Simulation summary

PbLa3VO8 (Cmcm), electrons
functional: HSE06 with spin–orbit coupling
Seebeck coefficient at 600 K (doping 1e+18 per cm³): -782 μV/K
Seebeck coefficient at 600 K (doping 1e+19 per cm³): -584 μV/K
Seebeck coefficient at 600 K (doping 1e+20 per cm³): -385 μV/K
Seebeck coefficient at 600 K (doping 1e+21 per cm³): -185 μV/K

Y4C3 (I-43d), free carriers (electrons)
functional: r²SCAN with spin–orbit coupling
remark: The undoped crystal's own electrons and holes change the coefficient by 10 μV/K or more up to 10¹⁸ per cm³ at 900 K, and the second set's often at heavier doping and lower temperature too. Those values hang on the gap, and on giving electrons and holes the same relaxation time. r2SCAN usually makes a gap too narrow. HSE06 gives these bands a gap of 1.13 eV
Seebeck coefficient at 600 K (doping 1e+18 per cm³): -555 μV/K
Seebeck coefficient at 600 K (doping 1e+19 per cm³): -360 μV/K
Seebeck coefficient at 600 K (doping 1e+20 per cm³): -179 μV/K
Seebeck coefficient at 600 K (doping 1e+21 per cm³): -68 μV/K

BaSe2F10 (C2/c), p-type carriers
functional: HSE06 with spin–orbit coupling
Seebeck coefficient at 600 K (doping 1e+18 per cm³): 799 μV/K
Seebeck coefficient at 600 K (doping 1e+19 per cm³): 601 μV/K
Seebeck coefficient at 600 K (doping 1e+20 per cm³): 402 μV/K
Seebeck coefficient at 600 K (doping 1e+21 per cm³): 201 μV/K

AgMg2AlS4 (I-42m), free carriers (electrons)
functional: r²SCAN with spin–orbit coupling
Seebeck coefficient at 600 K (doping 1e+18 per cm³): -414 μV/K
Seebeck coefficient at 600 K (doping 1e+19 per cm³): -223 μV/K
Seebeck coefficient at 600 K (doping 1e+20 per cm³): -77 μV/K

CsBrF6 (R-3), free carriers (electrons)
functional: HSE06 with spin–orbit coupling
remark: The electrons are so heavy that they may hop rather than move in bands, which the calculation assumes
Seebeck coefficient at 600 K (doping 1e+18 per cm³): -805 μV/K
Seebeck coefficient at 600 K (doping 1e+19 per cm³): -606 μV/K
Seebeck coefficient at 600 K (doping 1e+20 per cm³): -408 μV/K
Seebeck coefficient at 600 K (doping 1e+21 per cm³): -205 μV/K

Ca3SnF2 (Cmcm), free carriers (electrons)
functional: r²SCAN with spin–orbit coupling
remark: The undoped crystal's own electrons and holes change the coefficient by 10 μV/K or more up to 10¹⁸ per cm³ at 900 K, and the second set's often at heavier doping and lower temperature too. Those values hang on the gap, and on giving electrons and holes the same relaxation time. r2SCAN usually makes a gap too narrow. HSE06 gives these bands a gap of 1.39 eV
Seebeck coefficient at 600 K (doping 1e+18 per cm³): -672 μV/K
Seebeck coefficient at 600 K (doping 1e+19 per cm³): -474 μV/K
Seebeck coefficient at 600 K (doping 1e+20 per cm³): -282 μV/K
Seebeck coefficient at 600 K (doping 1e+21 per cm³): -124 μV/K

TlC3H2Se (P-1), p-type carriers
functional: HSE06 with spin–orbit coupling
Seebeck coefficient at 600 K (doping 1e+18 per cm³): 667 μV/K
Seebeck coefficient at 600 K (doping 1e+19 per cm³): 468 μV/K
Seebeck coefficient at 600 K (doping 1e+20 per cm³): 273 μV/K
Seebeck coefficient at 600 K (doping 1e+21 per cm³): 94 μV/K

Ge(SO4)2 (C2/c), free carriers (electrons)
functional: HSE06 with spin–orbit coupling
Seebeck coefficient at 600 K (doping 1e+18 per cm³): -607 μV/K
Seebeck coefficient at 600 K (doping 1e+19 per cm³): -409 μV/K
Seebeck coefficient at 600 K (doping 1e+20 per cm³): -222 μV/K
Seebeck coefficient at 600 K (doping 1e+21 per cm³): -88 μV/K

Cd2Ta2O7 (Fd-3m), free carriers (electrons)
functional: r²SCAN with spin–orbit coupling
Seebeck coefficient at 600 K (doping 1e+18 per cm³): -448 μV/K
Seebeck coefficient at 600 K (doping 1e+19 per cm³): -255 μV/K
Seebeck coefficient at 600 K (doping 1e+20 per cm³): -95 μV/K

β-MgAgSb (P4/nmm), holes
functional: r²SCAN with spin–orbit coupling
remark: The undoped crystal's own electrons and holes change the coefficient by 10 μV/K or more up to 10²¹ per cm³ at 300 K, up to 10²¹ at 600 K and up to 10²¹ at 900 K, and the second set's often at heavier doping and lower temperature too. Those values hang on the overlap, and on giving electrons and holes the same relaxation time. r2SCAN can close a real gap. HSE06 gives these bands no gap
Seebeck coefficient at 600 K (doping 1e+18 per cm³): 13 μV/K
Seebeck coefficient at 600 K (doping 1e+19 per cm³): 13 μV/K
Seebeck coefficient at 600 K (doping 1e+20 per cm³): 14 μV/K
Seebeck coefficient at 600 K (doping 1e+21 per cm³): 21 μV/K

TiSnO4 (I41md), free carriers (electrons)
functional: HSE06 with spin–orbit coupling
Seebeck coefficient at 600 K (doping 1e+18 per cm³): -598 μV/K
Seebeck coefficient at 600 K (doping 1e+19 per cm³): -401 μV/K
Seebeck coefficient at 600 K (doping 1e+20 per cm³): -212 μV/K
Seebeck coefficient at 600 K (doping 1e+21 per cm³): -72 μV/K

BaMg3TiN4 (Cm), p-type carriers
functional: r²SCAN with spin–orbit coupling
Seebeck coefficient at 600 K (doping 1e+18 per cm³): 757 μV/K
Seebeck coefficient at 600 K (doping 1e+19 per cm³): 559 μV/K
Seebeck coefficient at 600 K (doping 1e+20 per cm³): 363 μV/K
Seebeck coefficient at 600 K (doping 1e+21 per cm³): 186 μV/K